DFT results

compound	symmetry	theory	result	lab value
monoclinic AuSnSe<sub>4</sub>	C2/m	r2SCAN+rVV10	energy above the convex hull 69 meV/atom; atomization energy per atom 3.20 eV/atom; density of states at the Fermi level 0.29 per eV per atom; γ<sub>band</sub> 4.08 mJ/(mol K²); density 7.63 g/cm^3; ΔH<sub>f</sub> (incl. SOC) -0.184 eV/atom	-
CsCl-type europium selenide (EuSe)	-	r2SCAN+rVV10	energy above the convex hull 287 meV/atom; atomization energy per atom 4.62 eV/atom; density of states at the Fermi level 0.24 per eV per atom; γ<sub>band</sub> 1.14 mJ/(mol K²); density 7.53 g/cm^3	EuSe (Fm-3m): cohesive energy = 861.8 kJ/mol (atomisation enthalpy at 298.15 K, weighted average of three measurements, Knudsen effusion mass spectrometry); EuSe (cubic, Fm-3m): density = 6.455 g/cm³
cubic ZrRuRhGa	F-43m	r2SCAN meta-GGA	energy above the convex hull 0.0 meV/atom; atomization energy per atom 5.90 eV/atom; density of states at the Fermi level 0.07 per eV per atom; γ<sub>band</sub> 0.64 mJ/(mol K²); density 9.86 g/cm^3	-
Nb3AlB8	P6/mmm	r2SCAN meta-GGA	energy above the convex hull 43 meV/atom; atomization energy per atom 6.61 eV/atom; density of states at the Fermi level 0.27 per eV per atom; γ<sub>band</sub> 7.6 mJ/(mol K²); density 5.97 g/cm^3	-
cubic La<sub>6</sub>Mg<sub>23</sub>Si	Fm-3m	r2SCAN meta-GGA	energy above the convex hull 0.0 meV/atom; atomization energy per atom 2.43 eV/atom; density of states at the Fermi level 0.66 per eV per atom; γ<sub>band</sub> 46.8 mJ/(mol K²); density 2.99 g/cm^3	-
orthorhombic Sc<sub>2</sub>Co<sub>3</sub>	Immm	r2SCAN meta-GGA	energy above the convex hull 66 meV/atom; atomization energy per atom 4.66 eV/atom; density of states at the Fermi level 0.61 per eV per atom; γ<sub>band</sub> 7.20 mJ/(mol K²); density 5.77 g/cm^3	-
rhombohedral RhPt	R-3m	r2SCAN meta-GGA	energy above the convex hull 20 meV/atom; atomization energy per atom 5.57 eV/atom; density of states at the Fermi level 1.58 per eV per atom; γ<sub>band</sub> 7.44 mJ/(mol K²); density 17.02 g/cm^3; ΔH<sub>f</sub> (incl. SOC) -0.007 eV/atom	-
Mg2RuZn6	C2/m	r2SCAN meta-GGA	energy above the convex hull 84 meV/atom; atomization energy per atom 2.17 eV/atom; density of states at the Fermi level 0.28 per eV per atom; γ<sub>band</sub> 5.85 mJ/(mol K²); density 6.19 g/cm^3	-
rhombohedral LaSc<sub>2</sub>Zr	R3m	r2SCAN meta-GGA	energy above the convex hull 88 meV/atom; atomization energy per atom 4.34 eV/atom; density of states at the Fermi level 1.07 per eV per atom; γ<sub>band</sub> 10.12 mJ/(mol K²); density 4.95 g/cm^3	-
monoclinic RhPtSb<sub>4</sub>	P2<sub>1</sub>/c	r2SCAN meta-GGA	energy above the convex hull 59 meV/atom; atomization energy per atom 4.01 eV/atom; density of states at the Fermi level 0.53 per eV per atom; γ<sub>band</sub> 7.50 mJ/(mol K²); density 9.63 g/cm^3; ΔH<sub>f</sub> (incl. SOC) -0.450 eV/atom	-
tetragonal Hf<sub>2</sub>Rh<sub>5</sub>GaB<sub>2</sub>	P4/mbm	r2SCAN meta-GGA	energy above the convex hull 19 meV/atom; atomization energy per atom 6.40 eV/atom; density of states at the Fermi level 0.38 per eV per atom; γ<sub>band</sub> 9.0 mJ/(mol K²); density 12.01 g/cm^3; ΔH<sub>f</sub> (incl. SOC) -0.887 eV/atom	-
tetragonal Zr<sub>4</sub>AgAu<sub>3</sub>	P4mm	r2SCAN meta-GGA	energy above the convex hull 0.0 meV/atom; atomization energy per atom 4.97 eV/atom; density of states at the Fermi level 0.52 per eV per atom; γ<sub>band</sub> 9.92 mJ/(mol K²); density 11.09 g/cm^3; ΔH<sub>f</sub> (incl. SOC) -0.505 eV/atom	-
tetragonal FeCo<sub>7</sub>	P4/mmm	r2SCAN meta-GGA	energy above the convex hull 1 meV/atom; atomization energy per atom 4.77 eV/atom; density of states at the Fermi level 0.85 per eV per atom; γ<sub>band</sub> 16.00 mJ/(mol K²); density 8.78 g/cm^3	-
tetragonal VRhPdCu	P4mm	r2SCAN meta-GGA	energy above the convex hull 57 meV/atom; atomization energy per atom 4.76 eV/atom; density of states at the Fermi level 0.34 per eV per atom; γ<sub>band</sub> 3.24 mJ/(mol K²); density 9.97 g/cm^3	-
tetragonal La<sub>2</sub>IrAu<sub>3</sub>Ga<sub>4</sub>	P-4m2	r2SCAN meta-GGA	energy above the convex hull 38 meV/atom; atomization energy per atom 4.40 eV/atom; density of states at the Fermi level 0.48 per eV per atom; γ<sub>band</sub> 11.4 mJ/(mol K²); density 10.98 g/cm^3; ΔH<sub>f</sub> (incl. SOC) -0.760 eV/atom	-
Fe2RuPt9	P4/mmm	r2SCAN meta-GGA	energy above the convex hull 29 meV/atom; atomization energy per atom 5.75 eV/atom; density of states at the Fermi level 0.78 per eV per atom; γ<sub>band</sub> 22.1 mJ/(mol K²); density 18.42 g/cm^3; ΔH<sub>f</sub> (incl. SOC) -0.174 eV/atom	-
orthorhombic Zr<sub>6</sub>MoZn<sub>5</sub>	Cmmm	r2SCAN meta-GGA	energy above the convex hull 0.0 meV/atom; atomization energy per atom 4.21 eV/atom; density of states at the Fermi level 0.66 per eV per atom; γ<sub>band</sub> 18.7 mJ/(mol K²); density 7.27 g/cm^3	-
tetragonal Y<sub>2</sub>Rh<sub>5</sub>P<sub>2</sub>	P4/mmm	r2SCAN meta-GGA	energy above the convex hull 12 meV/atom; atomization energy per atom 5.76 eV/atom; density of states at the Fermi level 0.36 per eV per atom; γ<sub>band</sub> 7.65 mJ/(mol K²); density 8.68 g/cm^3	-
cubic YMgZnGa	F-43m	r2SCAN meta-GGA	energy above the convex hull 93 meV/atom; atomization energy per atom 2.95 eV/atom; density of states at the Fermi level 0.24 per eV per atom; γ<sub>band</sub> 2.28 mJ/(mol K²); density 5.17 g/cm^3	-
tetragonal YCrAl<sub>5</sub>	P4/mmm	r2SCAN meta-GGA	energy above the convex hull 115 meV/atom; atomization energy per atom 3.90 eV/atom; density of states at the Fermi level 0.36 per eV per atom; γ<sub>band</sub> 5.95 mJ/(mol K²); density 3.52 g/cm^3	-
tetragonal lanthanum ditelluride (LaTe<sub>2</sub>)	P4/nmm	r2SCAN+rVV10	energy above the convex hull 0.0 meV/atom; atomization energy per atom 4.72 eV/atom; density of states at the Fermi level 0.19 per eV per atom; γ<sub>band</sub> 1.35 mJ/(mol K²); density 6.86 g/cm^3; ΔH<sub>f</sub> (incl. SOC) -1.632 eV/atom	density = 6.82 g/cm³ (Fe2As structure)
rhombohedral Sc<sub>4</sub>CoPdCu<sub>2</sub>	R-3m	r2SCAN meta-GGA	energy above the convex hull 27 meV/atom; atomization energy per atom 4.52 eV/atom; density of states at the Fermi level 0.63 per eV per atom; γ<sub>band</sub> 11.92 mJ/(mol K²); density 5.80 g/cm^3	-
tetragonal CsCo<sub>2</sub>As<sub>2</sub>	I4/mmm	r2SCAN meta-GGA	energy above the convex hull 0.0 meV/atom; atomization energy per atom 3.55 eV/atom; density of states at the Fermi level 0.35 per eV per atom; γ<sub>band</sub> 4.20 mJ/(mol K²); density 6.20 g/cm^3	-
orthorhombic TiRuSi	Pnma	r2SCAN meta-GGA	energy above the convex hull 55 meV/atom; atomization energy per atom 6.09 eV/atom; density of states at the Fermi level 0.22 per eV per atom; γ<sub>band</sub> 1.59 mJ/(mol K²); density 6.79 g/cm^3	-